First-principles data

Formula	Space group	System	Method	Remark	Result
Ca2ZnP2	Cmc21	electrons	HSE06 + SOC	-	maximum PF/τ at room temperature 8.2 ×10¹⁰ W/(m K² s); maximum PF/τ at 600 K 22 ×10¹⁰ W/(m K² s); maximum PF/τ at 900 K 37 ×10¹⁰ W/(m K² s)
ordered MgTe0.5S0.5	R3m, No. 160	electrons	r²SCAN + SOC	-	(S²σ/τ)_max at T = 600 K subject to abs(S) ≥ 100 μV/K 5.8 ×10¹⁰ W/(m K² s); (S²σ/τ)_max at T = 900 K subject to abs(S) ≥ 100 μV/K 14 ×10¹⁰ W/(m K² s)
BiSb3Te6	Cm, No. 8	holes	HSE06 + SOC	-	maximum PF/τ at room temperature 20 ×10¹⁰ W/(m K² s); maximum PF/τ at 600 K 38 ×10¹⁰ W/(m K² s); maximum PF/τ at 900 K 48 ×10¹⁰ W/(m K² s)
In2AlAs3	I-4m2	electrons	r²SCAN + SOC	-	maximum PF/τ at room temperature 0.96 ×10¹⁰ W/(m K² s); maximum PF/τ at 600 K 2.6 ×10¹⁰ W/(m K² s); maximum PF/τ at 900 K 7.6 ×10¹⁰ W/(m K² s)
α-SnO	P4/nmm	electrons	r²SCAN + SOC	The undoped crystal's own electrons and holes change the coefficient by 10 μV/K or more up to 10¹⁹ per cm³ at 300 K, up to 10¹⁹ at 600 K and up to 10²⁰ at 900 K, and the second set's often at heavier doping and lower temperature too. Those values hang on the gap, and on giving electrons and holes the same relaxation time. r2SCAN usually makes a gap too narrow. HSE06 gives these bands a gap of 0.27 eV	(S²σ/τ)_max at T = 600 K subject to abs(S) ≥ 100 μV/K 13 ×10¹⁰ W/(m K² s); (S²σ/τ)_max at T = 900 K subject to abs(S) ≥ 100 μV/K 22 ×10¹⁰ W/(m K² s)
CaBi4S7	Cm, No. 8	holes	r²SCAN + SOC	The undoped crystal's own electrons and holes change the coefficient by 10 μV/K or more up to 10¹⁹ per cm³ at 900 K, and the second set's often at heavier doping and lower temperature too. Those values, of which some even have their sign reversed, hang on the gap, and on giving electrons and holes the same relaxation time. r2SCAN usually makes a gap too narrow. HSE06 gives these bands a gap of 1.00 eV	(S²σ/τ)_max at room temperature subject to abs(S) ≥ 100 μV/K 11 ×10¹⁰ W/(m K² s)
Ge3F8	P21/c, No. 14	holes	r²SCAN + SOC	-	maximum PF/τ at room temperature 8.5 ×10¹⁰ W/(m K² s); maximum PF/τ at 600 K 15 ×10¹⁰ W/(m K² s); maximum PF/τ at 900 K 19 ×10¹⁰ W/(m K² s)
BiAsS3	Pnma, No. 62	electrons	HSE06 + SOC	-	maximum PF/τ at room temperature 9.0 ×10¹⁰ W/(m K² s); maximum PF/τ at 600 K 19 ×10¹⁰ W/(m K² s); maximum PF/τ at 900 K 26 ×10¹⁰ W/(m K² s)
KBiSe2	R-3m, No. 166	holes	HSE06 + SOC	-	maximum PF/τ at room temperature 49 ×10¹⁰ W/(m K² s); maximum PF/τ at 600 K 78 ×10¹⁰ W/(m K² s); maximum PF/τ at 900 K 87 ×10¹⁰ W/(m K² s)
Ba3Te2Se	P-3m1, No. 164	holes	HSE06 + SOC	-	maximum PF/τ at room temperature 4.9 ×10¹⁰ W/(m K² s); maximum PF/τ at 600 K 13 ×10¹⁰ W/(m K² s); maximum PF/τ at 900 K 25 ×10¹⁰ W/(m K² s)
LuPdAs	P-62m	holes	HSE06 + SOC	-	maximum PF/τ at room temperature 4.4 ×10¹⁰ W/(m K² s); maximum PF/τ at 600 K 11 ×10¹⁰ W/(m K² s); maximum PF/τ at 900 K 16 ×10¹⁰ W/(m K² s)
AlN (aluminum nitride)	Fm-3m, No. 225	electrons	HSE06 + SOC	-	(S²σ/τ)_max at T = 600 K subject to abs(S) ≥ 100 μV/K 25 ×10¹⁰ W/(m K² s)
InAsS3	Cmc21	electrons	HSE06 + SOC	-	(S²σ/τ)_max at T = 600 K subject to abs(S) ≥ 100 μV/K 19 ×10¹⁰ W/(m K² s); (S²σ/τ)_max at T = 900 K subject to abs(S) ≥ 100 μV/K 43 ×10¹⁰ W/(m K² s)
MgB2C2	Cmce, No. 64	holes	HSE06 + SOC	-	maximum PF/τ at room temperature 37 ×10¹⁰ W/(m K² s); maximum PF/τ at 600 K 71 ×10¹⁰ W/(m K² s); maximum PF/τ at 900 K 110 ×10¹⁰ W/(m K² s)
brannerite-type zinc metavanadate	C2/m, No. 12	electrons	r²SCAN + SOC	-	maximum PF/τ at room temperature 25 ×10¹⁰ W/(m K² s); maximum PF/τ at 600 K 41 ×10¹⁰ W/(m K² s); maximum PF/τ at 900 K 48 ×10¹⁰ W/(m K² s)
NaSr3BiO6	R-3c	electrons	r²SCAN + SOC	-	maximum PF/τ at room temperature 2.8 ×10¹⁰ W/(m K² s); maximum PF/τ at 600 K 7.4 ×10¹⁰ W/(m K² s); maximum PF/τ at 900 K 13 ×10¹⁰ W/(m K² s)
GaAlO3	Pna21, No. 33	electrons	HSE06 + SOC	-	maximum PF/τ at 600 K 6.7 ×10¹⁰ W/(m K² s); maximum PF/τ at 900 K 12 ×10¹⁰ W/(m K² s)
Sr2MgTeO6	C2/m, No. 12	electrons	r²SCAN + SOC	-	maximum PF/τ at room temperature 2.8 ×10¹⁰ W/(m K² s); maximum PF/τ at 600 K 7.6 ×10¹⁰ W/(m K² s); maximum PF/τ at 900 K 13 ×10¹⁰ W/(m K² s)
ordered GeSe0.2S0.8	C2/m, No. 12	electrons	r²SCAN + SOC	The undoped crystal's own electrons and holes change the coefficient by 10 μV/K or more up to 10¹⁹ per cm³ at 300 K, up to 10¹⁹ at 600 K and up to 10²⁰ at 900 K, and the second set's often at heavier doping and lower temperature too. Those values, of which some even have their sign reversed, hang on the gap, and on giving electrons and holes the same relaxation time. r2SCAN usually makes a gap too narrow. HSE06 gives these bands a gap of 0.14 eV	(S²σ/τ)_max at room temperature subject to abs(S) ≥ 100 μV/K 12 ×10¹⁰ W/(m K² s); (S²σ/τ)_max at T = 600 K subject to abs(S) ≥ 100 μV/K 51 ×10¹⁰ W/(m K² s)
Na2ZnSi2O6	Fdd2, No. 43	holes	r²SCAN + SOC	The holes are so heavy that they may hop rather than move in bands, which the calculation assumes	maximum PF/τ at room temperature 8.7 ×10¹⁰ W/(m K² s); maximum PF/τ at 600 K 9.8 ×10¹⁰ W/(m K² s); maximum PF/τ at 900 K 9.0 ×10¹⁰ W/(m K² s)
Ag2BeSiTe4	I-4, No. 82	electrons	HSE06 + SOC	-	maximum PF/τ at room temperature 5.1 ×10¹⁰ W/(m K² s); maximum PF/τ at 600 K 16 ×10¹⁰ W/(m K² s); maximum PF/τ at 900 K 28 ×10¹⁰ W/(m K² s)
Péligot's salt (potassium chlorochromate)	-	electrons	r²SCAN + SOC	The electrons are so heavy that they may hop rather than move in bands, which the calculation assumes	maximum PF/τ at room temperature 4.2 ×10¹⁰ W/(m K² s); maximum PF/τ at 600 K 4.6 ×10¹⁰ W/(m K² s)
PbFCl-type samarium oxychloride	-	electrons	HSE06	-	maximum PF/τ at room temperature 6.1 ×10¹⁰ W/(m K² s); maximum PF/τ at 600 K 34 ×10¹⁰ W/(m K² s); maximum PF/τ at 900 K 59 ×10¹⁰ W/(m K² s)
BaCuSeF	P4/nmm, No. 129	holes	HSE06 + SOC	-	maximum PF/τ at room temperature 7.5 ×10¹⁰ W/(m K² s); maximum PF/τ at 600 K 21 ×10¹⁰ W/(m K² s); maximum PF/τ at 900 K 35 ×10¹⁰ W/(m K² s)
Ca3Si2O7	Ima2	electrons	HSE06 + SOC	-	maximum PF/τ at room temperature 2.9 ×10¹⁰ W/(m K² s); maximum PF/τ at 600 K 7.9 ×10¹⁰ W/(m K² s); maximum PF/τ at 900 K 13 ×10¹⁰ W/(m K² s)
In7AlAs8	F-43m	electrons	r²SCAN + SOC	The undoped crystal's own electrons and holes change the coefficient by 10 μV/K or more up to 10¹⁸ per cm³ at 900 K, and the second set's often at heavier doping and lower temperature too. Those values hang on the gap, and on giving electrons and holes the same relaxation time. r2SCAN usually makes a gap too narrow. HSE06 gives these bands a gap of 0.63 eV	maximum PF/τ at room temperature 0.63 ×10¹⁰ W/(m K² s); maximum PF/τ at 600 K 1.8 ×10¹⁰ W/(m K² s); maximum PF/τ at 900 K 3.5 ×10¹⁰ W/(m K² s)
SrZnO2 (strontium zinc oxide)	Pna21, No. 33	electrons	HSE06 + SOC	-	maximum PF/τ at room temperature 2.5 ×10¹⁰ W/(m K² s); maximum PF/τ at 600 K 7.0 ×10¹⁰ W/(m K² s); maximum PF/τ at 900 K 13 ×10¹⁰ W/(m K² s)
CsCl-type IrGa	Pm-3m, No. 221	electrons	r²SCAN + SOC	The undoped crystal's own electrons and holes change the coefficient by 10 μV/K or more up to 10²¹ per cm³ at 300 K, up to 10²¹ at 600 K and up to 10²¹ at 900 K, and the second set's often at heavier doping and lower temperature too. Those values hang on the overlap, and on giving electrons and holes the same relaxation time	maximum PF/τ at room temperature 0.18 ×10¹⁰ W/(m K² s); maximum PF/τ at 600 K 1.5 ×10¹⁰ W/(m K² s); maximum PF/τ at 900 K 5.0 ×10¹⁰ W/(m K² s)
BaIn	Cmcm, No. 63	electrons	HSE06 + SOC	-	maximum PF/τ at room temperature 2.1 ×10¹⁰ W/(m K² s); maximum PF/τ at 600 K 5.8 ×10¹⁰ W/(m K² s); maximum PF/τ at 900 K 8.0 ×10¹⁰ W/(m K² s)
La5AgS8	I-4, No. 82	electrons	HSE06 + SOC	-	(S²σ/τ)_max at T = 600 K subject to abs(S) ≥ 100 μV/K 9.2 ×10¹⁰ W/(m K² s)
AgTaTeO6	P-31c, No. 163	holes	r²SCAN + SOC	The undoped crystal's own electrons and holes change the coefficient by 10 μV/K or more up to 10¹⁹ per cm³ at 900 K, and the second set's often at heavier doping and lower temperature too. Those values, of which some even have their sign reversed, hang on the gap, and on giving electrons and holes the same relaxation time. r2SCAN usually makes a gap too narrow. HSE06 gives these bands a gap of 2.26 eV	maximum PF/τ at room temperature 17 ×10¹⁰ W/(m K² s); maximum PF/τ at 600 K 24 ×10¹⁰ W/(m K² s)
AgCN4H4	P-1, No. 2	holes	HSE06 + SOC	-	maximum PF/τ at room temperature 9.1 ×10¹⁰ W/(m K² s); maximum PF/τ at 600 K 19 ×10¹⁰ W/(m K² s); maximum PF/τ at 900 K 27 ×10¹⁰ W/(m K² s)